First-principles data

LuFeSi (P-62m, No. 189) by PET-OMat-S (machine-learned potential) -> cell volume V 150.1 Å³, number of atoms in the cell 9
LaNd3O6 (R-3, No. 148) by r2SCAN -> cell volume V (hexagonal axes, Z = 6) 1055 Å³
Cd3Zn2S5 (I-4m2, No. 119) by Stillinger-Weber (force field) -> cell volume V 453.1 Å³, number of formula units Z 2, volume per atom 22.66 Å³
ordered Zn0.5Cd0.5Te (Pmc2_1, No. 26) by HSEsol -> cell volume V 246.5 Å³, number of atoms in the cell 8